DFT results

| formula | symmetry | theory | remark | result |
|---|---|---|---|---|
| HfWCN | P3m1 | PET-OMAD-S (machine-learned potential) | - | unit cell volume 44.19 Å³; number of formula units Z 1 |
| potassium silver yttrium bromide KAg2YBr6 | R3 | r2SCAN+rVV10 | - | unit cell volume (hexagonal axes) 916.5 Å³; number of formula units Z 3; volume per atom 30.55 Å³ |
| Cu4Li3 | C2/m | PBEsol | - | unit cell volume (14 atoms) 167.6 Å³; volume per atom 11.97 Å³ |
| NiCu5 intermetallic | P4/mmm | EAM (force field) | - | unit cell volume 70.41 Å³; number of formula units Z 1 |
| titanium chromium nitride TiCrN | P4/nmm | HSE06 | - | unit cell volume (6 atoms) 60.52 Å³ |
| copper chromium vanadium selenide CuCr4VSe8 | F-43m | r2SCAN | - | unit cell volume 1161 Å³; number of atoms in the cell 56 |
| Sc2Mn3Fe intermetallic | R-3m | r2SCAN | - | unit cell volume (hexagonal axes) 296.5 Å³; number of formula units Z 3; volume per atom 16.47 Å³ |
| MoPd6Al intermetallic | P4/mmm | PET-OMat-S (machine-learned potential) | - | unit cell volume (Z = 1) 120.0 Å³; volume per atom 15.00 Å³ |
| HfAgPtZn | I-4m2 | HSE06 | - | unit cell volume 135.2 Å³; number of atoms in the cell 8; volume per atom 16.90 Å³ |
| Sb2AsSe | C2/m | MACE-MPA-0 (machine-learned potential) | doubtful: it relaxed to a cell whose proportions differ from the given one's by over 8% | unit cell volume 206.7 Å³; number of formula units Z 2; volume per atom 25.84 Å³ |
| yttrium ruthenium phosphide YRu2P2 | I4/mmm | PET-OMat-S (machine-learned potential) | - | unit cell volume (Z = 2) 157.0 Å³ |
| copper tantalum oxide CuTa2O6 | Imm2 | SevenNet-l3i5+D3(BJ) (machine-learned potential) | - | unit cell volume (18 atoms) 220.5 Å³ |
| MgCaZn3O5 | Imm2 | r2SCAN | - | unit cell volume (Z = 2) 255.7 Å³ |
| YCoGeH2 | P-6m2 | r2SCAN+rVV10 | - | unit cell volume 173.8 Å³; number of formula units Z 3 |
| fluorite-type CoSi2 | - | PBEsol | - | unit cell volume 149.8 Å³; number of formula units Z 4 |
| Mg4In3Bi2 intermetallic | P-1 | r2SCAN+rVV10 | - | unit cell volume 223.7 Å³; number of atoms in the cell 9 |
| CaCd2 intermetallic | Imma | r2SCAN | - | unit cell volume 313.2 Å³; number of formula units Z 4 |
| Pb2Zn2SeSTe2 | P3m1 | rSCAN | doubtful: the cell isn't fully relaxed | unit cell volume (8 atoms) 263.7 Å³; volume per atom 32.96 Å³ |
| K2BC3F | Pmm2 | HSE06 | - | unit cell volume (Z = 2) 194.9 Å³; volume per atom 13.92 Å³ |
| cesium cadmium gold sulfide CsCdAuS2 | Cmme | AM05 | - | unit cell volume 574.4 Å³; number of atoms in the cell 20 |
| scandium indium sulfide Sc2InS | R3m | LDA | - | unit cell volume (hexagonal axes) 236.8 Å³; number of formula units Z 3 |
| Ag2GaBS4 | I-4 | PBEsol | - | unit cell volume (16 atoms) 291.8 Å³; volume per atom 18.24 Å³ |
| Sc2Pt7Al12 intermetallic | P-6 | r2SCAN | - | unit cell volume 342.3 Å³; number of atoms in the cell 21; volume per atom 16.30 Å³ |
| Na3InSb2 | Ibam | r2SCAN+rVV10 | - | unit cell volume 705.8 Å³; number of formula units Z 4 |